DFT (r2SCAN) run on Al2B3P4As (R3m, rhombohedral) finished: unit-cell volume (hexagonal axes) = 463.3 Å³, number of atoms in the cell = 30
OFR2 run on Mo2TaW2N5 (P3m1) finished: unit-cell volume (Z = 1) = 102.6 Å³
LAK run on ordered Hf0.5Zr0.5O2 (I-4m2, tetragonal) finished: unit-cell volume (12 atoms) = 172.2 Å³, volume per atom = 14.35 Å³
MACE-MPA-0 (machine-learned potential) run on hexagonal lanthanum(III) oxide (P-3m1, trigonal) finished: unit-cell volume = 82.57 Å³, number of atoms in the cell = 5
DFT (PBEsol) run on Ni4PtAl3 (P4/mmm, tetragonal) finished: unit-cell volume (8 atoms) = 95.85 Å³
DFT (r2SCAN) run on Hf3C2N (C2/m, monoclinic) finished: unit-cell volume = 291.2 Å³, number of formula units Z = 4, volume per atom = 12.13 Å³
DFT (PBEsol) run on Zn3Al2N4 (C2/c) finished: unit-cell volume (36 atoms) = 498.9 Å³
DFT (r2SCAN) run on Sc2NbCu (P4/mmm, tetragonal) finished: unit-cell volume (4 atoms) = 74.64 Å³
SevenNet-l3i5 (machine-learned potential) run on Nb2Se5 (I4/mmm, tetragonal) finished: unit-cell volume = 596.5 Å³, number of atoms in the cell = 14, volume per atom = 42.60 Å³
DFT (r2SCAN) run on Sc6Mn2Zn (Immm) finished: unit-cell volume (36 atoms) = 756.0 Å³
DFT (r2SCAN) run on Cs2KInBrCl3 (Pm, monoclinic) finished: unit-cell volume (8 atoms) = 306.5 Å³, volume per atom = 38.31 Å³
hybrid DFT (HSE06) run on CaLaPt2Zn2 (P-3m1, trigonal) finished: unit-cell volume (6 atoms) = 130.0 Å³
vdW-DF-cx run on Al4N3P (P-43m, cubic) finished: unit-cell volume (8 atoms) = 103.0 Å³
r2SCAN+rVV10 run on Cd3ZnS4 (Pmn21) finished: unit-cell volume (16 atoms) = 375.7 Å³
DFT (r2SCAN) run on Mn3V3O8 (C2/m, monoclinic) finished: unit-cell volume = 306.6 Å³, number of atoms in the cell = 28
DFT (r2SCAN) run on Lu2TiNbO7 (Cm, monoclinic) finished: unit-cell volume = 325.8 Å³, number of atoms in the cell = 22
DFT (r2SCAN) run on ZrMn (P4/mmm, tetragonal) finished: unit-cell volume (2 atoms) = 37.70 Å³
hybrid DFT (HSE06) run on TaWMo2Si8 (Pmmm, orthorhombic) finished: unit-cell volume (12 atoms) = 162.8 Å³
DFT (PBE) run on Nd2Mn3Al9 (Cmcm, orthorhombic) finished: unit-cell volume = 986.2 Å³, number of atoms in the cell = 56
HSE06+D3 run on C2H9N4O4P (Cc, monoclinic) finished: unit-cell volume = 715.0 Å³, number of atoms in the cell = 80, volume per atom = 8.937 Å³
DFT (r2SCAN) run on MgCdZn4O6 (Cm, monoclinic) finished: unit-cell volume = 301.0 Å³, number of atoms in the cell = 24
DFT-LDA run on In7P6As (R3m, rhombohedral) finished: unit-cell volume (hexagonal axes) = 1058 Å³, number of atoms in the cell = 42, volume per atom = 25.18 Å³
DFT (r2SCAN) run on Ba24LaO25 (R-3m, rhombohedral) finished: unit-cell volume (hexagonal axes, 150 atoms) = 3162 Å³
PBE+U run on Sr5Ni2V3O14 (P-3m1, trigonal) finished: unit-cell volume (24 atoms) = 322.8 Å³
DFT (r2SCAN) run on DyIr3B2 (P6/mmm, hexagonal) finished: unit-cell volume (Z = 1) = 79.92 Å³
rMS-RPBEl run on ZrTiNSe (R3m) finished: unit-cell volume (hexagonal axes) = 175.4 Å³, number of formula units Z = 3
HSEsol run on cubic niobium stannide finished: unit-cell volume (8 atoms) = 144.5 Å³
DFT (r2SCAN) run on tetragonal pentavanadium trisilicide finished: unit-cell volume = 410.9 Å³, number of atoms in the cell = 32, volume per atom = 12.84 Å³
r2SCAN+U run on Mg2Mo3O8 (P63mc) finished: unit-cell volume = 285.2 Å³, number of formula units Z = 2, volume per atom = 10.97 Å³
DFT (r2SCAN) run on CsGeFBr2 (P21/m, monoclinic) finished: unit-cell volume (Z = 2) = 302.4 Å³
B3LYP run on rhombohedral BiI3 (R-3) (remark: it relaxed far from the starting structure) finished: unit-cell volume (hexagonal axes, Z = 6) = 1920 Å³
PET-OMat-S (machine-learned potential) run on Zn2SSe (P3m1) finished: unit-cell volume = 350.3 Å³, number of atoms in the cell = 16